DFT results

Task: estimate the r2SCAN+rVV10 result for a (0001)-oriented rhombohedral In₃Se₄ surface (R3̄m, No. 166).
Answer: surface energy γ 0.1 J/m²

Q: What does r2SCAN give for a (100)-oriented cubic Fe₄YZr surface (F4̄3m, No. 216)?
A: The surface energy γ is 2.1 J/m².

Q: What does r2SCAN give for a (110)-oriented cubic MgPt₇ surface (Fm3̄m, No. 225)?
A: The surface energy γ is 1.9 J/m².

Task: estimate the r2SCAN result for a (001)-oriented tetragonal As₂Ru₂Zn surface (P4̄c2, No. 116) (remark: may be polar).
Answer: surface energy γ 1.5 J/m²